Simulation summary

PBEsol+DMFT predicts that TiIrRhPt intermetallic [Pmmm, No. 47] has an electronic heat capacity coefficient of 4.696 mJ/(mol K²).

PBEsol+DMFT gives MoCo3Si4 (molybdenum cobalt silicide) [R3, No. 146] an electronic heat capacity coefficient of 16.864 mJ/(mol K²).

PBEsol+DMFT predicts that NbMo intermetallic [Pm-3m, No. 221] has an electronic heat capacity coefficient of 2.954 mJ/(mol K²). Experimentally, Nb0.5Mo0.5 (alloy, bcc, Im-3m) has a Sommerfeld coefficient of 2.01 mJ/(mol K²).

PBEsol+DMFT gives infinite-layer CaCuO2 ((100) in-plane biaxial strain of +1%) an electronic heat capacity coefficient of 3.924 mJ/(mol K²).

PBEsol+DMFT gives Ir3Ni2 intermetallic [C2/m, No. 12] an electronic heat capacity coefficient of 13.925 mJ/(mol K²).

PBEsol+DMFT gives ordered Hf0.6Ti0.4N [I4/mmm, No. 139] an electronic heat capacity coefficient of 2.116 mJ/(mol K²).

PBEsol+DMFT gives ZrV2C2 (zirconium vanadium carbide) [R-3m, No. 166] an electronic heat capacity coefficient of 6.085 mJ/(mol K²).

PBEsol+DMFT predicts that ordered Mo0.75W0.25 [Pm-3n, No. 223] (constrained to the Ta3W lattice) has an electronic heat capacity coefficient of 1.013 mJ/(mol K²).

PBEsol+DMFT predicts that IrRhCdGa intermetallic [F-43m, No. 216] has an electronic heat capacity coefficient of 3.040 mJ/(mol K²).

PBEsol+DMFT gives TiNbSe (titanium niobium selenide) [P4/nmm, No. 129] an electronic heat capacity coefficient of 4.860 mJ/(mol K²).

PBEsol+DMFT gives a (10-10)-oriented film of Ta2Nb intermetallic (film thickness ~12 Å, {211}-oriented with respect to the parent cubic axes, V in place of the outermost Ta) an electronic heat capacity coefficient of 26.115 mJ/(mol K²).

PBEsol+DMFT gives PrVO3 (praseodymium vanadium oxide) [Pm-3m, No. 221] an electronic heat capacity coefficient of 22.850 mJ/(mol K²).

PBEsol+DMFT predicts that TaMn4Ru [F-43m] has an electronic heat capacity coefficient of 14.868 mJ/(mol K²).

PBEsol+DMFT predicts that IrCo8 intermetallic [I4/mmm, No. 139] (under 16 GPa pressure) has an electronic heat capacity coefficient of 68.481 mJ/(mol K²).

PBEsol+DMFT gives VSn2S6 (vanadium tin sulfide) [R-3, No. 148] an electronic heat capacity coefficient of 14.319 mJ/(mol K²).

PBEsol+DMFT predicts that CrV2WN4 [P3m1] (P3m1 order with 9% unlike pairs) has an electronic heat capacity coefficient of 19.536 mJ/(mol K²).

PBEsol+DMFT gives CrRu2Ir6 intermetallic [C2/m, No. 12] ((001) in-plane biaxial strain of +0.8%) an electronic heat capacity coefficient of 21.294 mJ/(mol K²).

PBEsol+DMFT gives HfTa2VC3 (hafnium tantalum vanadium carbide) [R3m, No. 160] ((0001) in-plane biaxial strain of +1%) an electronic heat capacity coefficient of 17.710 mJ/(mol K²).

PBEsol+DMFT predicts that the (101) surface of V8W [I4/mmm] (5.7 Å film) has an electronic heat capacity coefficient of 45.927 mJ/(mol K²).

PBEsol+DMFT gives WCo intermetallic [R-3m, No. 166] an electronic heat capacity coefficient of 8.326 mJ/(mol K²).

PBEsol+DMFT gives Ti2GaZn3 intermetallic [R-3m, No. 166] an electronic heat capacity coefficient of 18.078 mJ/(mol K²).

PBEsol+DMFT predicts that the (010) surface of Co2Pt2NiAl intermetallic [C2/m, No. 12] (slab thickness = 5.5 Å) has an electronic heat capacity coefficient of 79.38 mJ/(mol K²).

PBEsol+DMFT gives a (10-10)-oriented film of HfRhAs (hafnium rhodium arsenide) (~11 Å thick, indexed on the ordered crystal's axes, outermost Hf replaced by Zr) an electronic heat capacity coefficient of 3.987 mJ/(mol K²).

PBEsol+DMFT predicts that PdCo8 [I4/mmm] (+1% biaxial strain in the (001) plane) has an electronic heat capacity coefficient of 170.82 mJ/(mol K²).

PBEsol+DMFT gives NbO [Pm-3m] (-0.5% uniaxial strain along [111]) an electronic heat capacity coefficient of 2.566 mJ/(mol K²). Experiment gives unstrained NbO (ordered defect NaCl, Pm-3m) a Sommerfeld coefficient of 2.48 mJ/(mol K²).

PBEsol+DMFT gives L21 NbCo2Ga an electronic heat capacity coefficient of 26.336 mJ/(mol K²).

PBEsol+DMFT gives ReFe6Ge6 [P6/mmm] an electronic heat capacity coefficient of 241.2 mJ/(mol K²).

PBEsol+DMFT gives AlNiP (aluminum nickel phosphide) [I4/mmm, No. 139] an electronic heat capacity coefficient of 3.099 mJ/(mol K²).

PBEsol+DMFT gives the (010) surface of ZrNb2C3 (zirconium niobium carbide) [Immm, No. 71] (slab thickness = 4.5 Å) an electronic heat capacity coefficient of 4.128 mJ/(mol K²).

PBEsol+DMFT gives IrCoPb2 intermetallic [P4/mmm, No. 123] an electronic heat capacity coefficient of 64.60 mJ/(mol K²).

PBEsol+DMFT predicts that MnGa2 intermetallic [P4/mmm, No. 123] has an electronic heat capacity coefficient of 31.68 mJ/(mol K²).

PBEsol+DMFT predicts that Mn3FeRu12 intermetallic [Im-3m, No. 229] has an electronic heat capacity coefficient of 106.14 mJ/(mol K²).